Q: What does r2SCAN with HSE06 band edges give for substitutional Al on the Mg site in MgMoO₄·H₂O [P1̄] (remark: further charges may be stable)?
A: The transition level above valence band (+1/0) is 4.87 eV and the transition level below conduction band (+1/0) is 0.82 eV.

Q: What does DFT-r2SCAN give for ZnAuYLa [P4mm]?
A: The unscreened plasma energy of free electrons is 3.70 eV, the least unscreened plasma energy over polarisations is 3.04 eV, the lowest plasmon is 11.94 eV, the plasmonic quality −ε1/ε2 at 633 nm is 0.31, the sunlight absorbed by an opaque piece is 39 % and the daylight through a 10 nm film is 30 %.

Q: What does MACE-MPA-0 (machine-learned potential) give for NbRh7 [Fm-3m]?
A: The shear modulus (Hill average) is 137.9 GPa, the Young's modulus (Hill average) is 354.8 GPa, the elastic constant C11 is 409.3 GPa, the elastic constant C12 is 210.1 GPa, the elastic constant C44 is 171.5 GPa and the Poisson's ratio (Hill average) is 0.286.

Q: What does DFT-r2SCAN give for In₃TlF₁₀ [Pmma]?
A: The bulk over shear modulus is 1.87, the longitudinal sound speed is 3.77 km/s, the transverse sound speed is 2.10 km/s, the mean sound speed is 2.34 km/s, the Debye temperature is 284 K and the minimum lattice thermal conductivity is 0.74 W/(m K).

Q: What does r2SCAN+rVV10 give for In₂Bi₂Se₅ [P3̄m1]?
A: The states at Fermi level with spin-orbit coupling is 0.22 per eV per atom.

Task: estimate the DFT-HSE06 result for InNbO4 [P21212].
Answer: theoretical smallest direct gap 3.856 eV

Task: estimate the r2SCAN+SOC result for Ti₂TeSe₆ [C2/m] (remark: The undoped crystal's own electrons and holes change the coefficient by 10 μV/K or more up to 10¹⁹ per cm³ at 300 K, up to 10²⁰ at 600 K and up to 10²⁰ at 900 K, and the second set's often at heavier doping and lower temperature too. Those values hang on the gap, and on giving electrons and holes the same relaxation time. r2SCAN usually makes a gap too narrow. HSE06 gives these bands a gap of 0.38 eV).
Answer: undoped conductivity over relaxation time (third, 300 K) 0.17 ×10¹⁸ per Ω m s, undoped conductivity over relaxation time (third, 600 K) 0.76 ×10¹⁸ per Ω m s and undoped conductivity over relaxation time (third, 900 K) 1.6 ×10¹⁸ per Ω m s

Q: What does DFT-HSE06 give for substitutional Y on the La site in hexagonal lanthanum oxide [P3̄m1]?
A: The net spin moment (charge +1) is 1 μB and the net spin moment (charge 0) is 0 μB.

Task: estimate the DFT-r2SCAN result for Sn₂Au₄Ca₃ [C2/m].
Answer: volume 23.6 Å³/atom

Q: What does r2SCAN+rVV10 give for C₁₆H₁₂Cl₂HgN₄O₂ [P1̄]?
A: The electron density of states mass is 3.1 m_e, the effective density of conduction states at 300 K is 1.3e+20 per cm³, the distance to the next conduction band is 0.07 eV, the hole mass is 5.3 m_e, the hole density of states mass is 5.6 m_e and the effective density of valence states at 300 K is 3.3e+20 per cm³.

Task: estimate the r2SCAN+SOC result for PdBi₂O₄ [P4/ncc] (remark: The undoped crystal's own electrons and holes change the coefficient by 10 μV/K or more up to 10¹⁹ per cm³ at 300 K, up to 10²⁰ at 600 K and up to 10²⁰ at 900 K, and the second set's often at heavier doping and lower temperature too. Those values hang on the gap, and on giving electrons and holes the same relaxation time. r2SCAN usually makes a gap too narrow. HSE06 gives these bands a gap of 1.43 eV).
Answer: undoped conductivity over relaxation time (300 K) 0.066 ×10¹⁸ per Ω m s, undoped conductivity over relaxation time (600 K) 1.4 ×10¹⁸ per Ω m s and undoped conductivity over relaxation time (900 K) 4.7 ×10¹⁸ per Ω m s

Q: What does DFT-r2SCAN give for Ga₉Pd₂Ba₃ [Immm]?
A: The field gradient Vzz (Pd) is 4.96 ×10²¹ V/m², the field gradient's asymmetry (Pd) is 0.17, the quadrupole coupling size (Pd) is 79.2 MHz and the highest NQR line (Pd) is 23.6 MHz.

Task: estimate the DFT-r2SCAN result for Gd2MgIrO6 [P21/c].
Answer: mean Bader charge (Gd) 2.16 e, mean Bader charge (Mg) 1.75 e, mean Bader charge (Ir) 1.69 e and mean Bader charge (O) -1.29 e

Task: estimate the PET-OMAD-S (machine-learned potential) result for a neutral native Y interstitial in AgYS₂ [Pnma] (32-atom cell, μi = μi(pure element)).
Answer: defect formation energy -0.98 eV

Task: estimate the MN15 result for Cd₅SSe₃Te [Imm2].
Answer: theoretical band gap 2.30 eV

Q: What does DFT-HSE06 give for AcRbF₄ [P4/mmm]?
A: The theoretical least direct gap is 8.58 eV, the theoretical band gap with spin-orbit coupling is 8.30 eV and the theoretical least direct gap with spin-orbit coupling is 8.30 eV.

Q: What does HSE06+SOC give for free holes in RhAgS₂ [R3̄m]?
A: The Seebeck coefficient at 300 K (doping 1e+18 per cm³) is 700 μV/K, the Seebeck coefficient at 300 K (doping 1e+19 per cm³) is 502 μV/K, the Seebeck coefficient at 300 K (doping 1e+20 per cm³) is 303 μV/K and the Seebeck coefficient at 300 K (doping 1e+21 per cm³) is 107 μV/K.

Q: What does r2SCAN+rVV10 give for Ba4Te3Se [Pmmm]?
A: The electron density of states mass is 0.88 m_e, the effective density of conduction states at 300 K is 2.1e+19 per cm³, the distance to the next conduction band is 0.00 eV, the hole mass is 0.73 m_e, the hole density of states mass is 1.1 m_e and the effective density of valence states at 300 K is 2.8e+19 per cm³.

Q: What does DFT-r2SCAN give for Sn₄CuSr [P2₁/m]?
A: The shear modulus is 19.3 GPa, the Young's modulus is 51.1 GPa, the Poisson ratio is 0.33, the density is 6.61 g/cm³, the hydrostatic bulk modulus is 48.8 GPa and the universal anisotropy index is 0.79.

Task: estimate the DFT-r2SCAN result for In₂Ba₃Ge₂ [Immm].
Answer: resistivity times mean free path along worst axis 509 ×10⁻¹⁶ Ω m²

Task: estimate the HSE06+SOC result for SnSr₄Te₅ [I4/mmm].
Answer: undoped Seebeck coefficient (600 K) 14 μV/K and undoped Seebeck coefficient (900 K) -20 μV/K

Task: estimate the r2SCAN+SOC result for C₂₁H₁₄F₂O₂ [P1̄].
Answer: valence spin splitting 0.00 meV, valence spin splitting coefficient α 0.00 eV Å, conduction spin splitting 0.00 meV and conduction spin splitting coefficient α 0.00 eV Å

Q: What does r2SCAN and r2SCAN+rVV10 give for AuYSe₂ [Pmn2₁] (remark: signs depend on the cell's orientation)?
A: The ions' part of the Pockels coefficient (r23) is -1.67 pm/V, the ions' part of the Pockels coefficient (r42) is -0.77 pm/V, the ions' part of the Pockels coefficient (r13) is -0.80 pm/V, the ions' part of the Pockels coefficient (r33) is -0.59 pm/V and the ions' part of the Pockels coefficient (r51) is -0.40 pm/V.

Q: What does DFT-r2SCAN give for ZnIr₄Ca₂Si₃ [P4̄m2]?
A: The states at the Fermi level per eV per atom of its element (Ca 3d) is 0.22, the states at the Fermi level per eV per atom of its element (Ir 5d) is 0.29, the states at the Fermi level per eV per atom of its element (Zn 3d) is 0.014 and the states at the Fermi level per eV per atom of its element (Si 3p) is 0.27.

Task: estimate the DFT-r2SCAN result for Sc2NiAl8 [P4/mmm].
Answer: density 3.350 g/cm³, mean distance to the nearest neighbour 2.673 Å, lattice constant a 4.113 Å, lattice constant c 10.68 Å and mean distance from the Sc site to its 12 nearest neighbours 2.887 Å

Task: estimate the DFT-HSE06 result for the inner-shell 3d5/2 electrons of Nb atoms in trigonal lithium niobate.
Answer: binding energy from the valence band top 202.68 eV

Q: What does HSE06+SOC give for ordered ZnTe₀.₅S₀.₅ [P4̄m2]?
A: The undoped conductivity over relaxation time (900 K) is 9.5e-05 ×10¹⁸ per Ω m s.

Task: estimate the DFT-r2SCAN result for Zn₂Pd₅Ca₃ [P4/mbm].
Answer: mean Bader charge (Ca) 1.38 e, mean Bader charge (Pd) -0.90 e and mean Bader charge (Zn) 0.17 e

Task: estimate the r2SCAN+U result for Sr5Cr3F19 [P1].
Answer: energy above hull 4 meV/atom and density 4.29 g/cm³

Q: What does DFT-HSE06 give for Cd3BeSe4 [P-43m]?
A: The complexity factor of the holes in HSE06 is 2.1, the hole mass in HSE06, in the lightest direction is 1.18 mₑ, the hole mass in HSE06, in the heaviest direction is 1.18 mₑ, the least vertical distance from the holes' band to the next, near its edge, in HSE06 is 0.00 eV, the assured complexity factor of the holes in HSE06 is 2.1 and the assured density-of-states mass of the holes in HSE06 is 1.92 mₑ.

Task: estimate the r2SCAN+D4 result for Sb₄Te [P3̄m1].
Answer: volume 31.3 Å³/atom

Q: What does r2SCAN+rVV10 give for a bilayer of CaHI?
A: The work of separation is 0.237 J/m², the shear stiffness is 15.8 GPa/nm and the gap between the layers' outermost nuclei is 3.218 Å.